Computed values

* CsAgPo (P4/nmm): PET-MAD-S 1.6 (machine-learned potential) cell volume V 228.0 Å³, number of atoms in the cell 6
* MgSiO3 (#12): rigid-ion Morse (force field) cell volume V 190.0 Å³, number of formula units Z 4
* CsRb2NpCl6 (P21/c): r2SCAN+U cell volume V (Z = 2) 744.2 Å³
* TiCu (#187): DFT (PBEsol) cell volume V (2 atoms) 27.51 Å³